Simulation summary

compound & symmetry & system & method & result \\
\hline
Ag2HgSiSe2S2 & C2 & - & r2SCAN & elastic modulus c46 0.7 GPa \\
NiBi2PtO6 & R3 & neutral O vacancy (2-fold site), 30-atom cell & PBEsol+DMFT & largest screened d-shell local moment in the paramagnetic phase 1.856 μ_B; maximum instantaneous local moment of a d shell 1.902 μ_B \\